formula & space group & theory & result \\
\hline
tetragonal Bi$_3$Ni$_4$La$_4$Sb$_5$ & P$\bar{4}$m2 & r2SCAN+rVV10 & centre of gravity of the occupied Bi 6s states with respect to the Fermi energy -10.80 eV; number of 6p electrons per bismuth atom in filled states 3.2; centre of gravity of the occupied Bi 6p states with respect to the Fermi energy -2.51 eV; number of 5s electrons per antimony atom in filled states 1.6; centre of gravity of the occupied Sb 5s states with respect to the Fermi energy -9.67 eV; number of 5p electrons per antimony atom in filled states 3.6 \\
monoclinic Pu$_2$MnK$_3$S$_6$ & C2/m & r2SCAN+rVV10 & centre of gravity of the occupied Pu 5f states with respect to the Fermi energy -1.46 eV; number of 3p electrons per sulfur atom in filled states 4.8; centre of gravity of the occupied S 3p states with respect to the Fermi energy -2.82 eV \\
NaAgSbBr6 & P312 & r2SCAN+rVV10 & centre of gravity of the occupied Br 4p states with respect to the Fermi energy -2.29 eV \\
monoclinic Y$_6$SbP$_2$Te$_3$ & C2/m & r2SCAN+rVV10 & centre of gravity of the occupied P 3p states with respect to the Fermi energy -3.40 eV; number of 5s electrons per tellurium atom in filled states 1.6; centre of gravity of the occupied Te 5s states with respect to the Fermi energy -12.34 eV; number of 5p electrons per tellurium atom in filled states 4.6; centre of gravity of the occupied Te 5p states with respect to the Fermi energy -3.96 eV \\